Simulation summary

## Cs4CoO2Te (Imm2)
r²SCAN results
unit cell volume: 664.0 Å³
number of formula units Z: 2

## V5Ru4Rh (P4/mmm)
r²SCAN results
unit cell volume (Z = 1): 135.4 Å³

## yttrium oxytelluride (I4/mmm)
GGA-PBEsol results
unit cell volume: 186.1 Å³
number of atoms in the cell: 10

## BaAl4Se7 (Pc)
PBE+D3 results
unit cell volume (Z = 2): 619.4 Å³

## MgBeSi2As4 (I-4)
r²SCAN results
unit cell volume (Z = 2): 338.4 Å³

## Ca2VIr3 (P63/mmc)
GGA-PBEsol results
unit cell volume (12 atoms): 206.0 Å³

## ScTi2B6 (P6/mmm)
r2SCAN-L results
unit cell volume: 80.90 Å³
number of atoms in the cell: 9

## fcc cesium
rev-vdW-DF2 results
unit cell volume (4 atoms): 430.2 Å³